Simulation summary

Co7NiSi16 [Fm-3m], isolated Zn impurity / r2SCAN / solution enthalpy ΔH_sol of zinc 0.84 eV / solution energy of Zn at the solubility limit 0.84 eV / Zn impurity relaxation volume Ω_rel 6.3 Å^3